DFT-r2SCAN gives CsRbBr6 [I422] an enthalpy of formation of -1.05 eV/atom.

revPBE predicts that BaSrZnMoO6 [R-3m] ((2,2) superlattice) (remark: doubtful) has a direction-averaged hole mass mh (harmonic mean) of 0.715 m₀.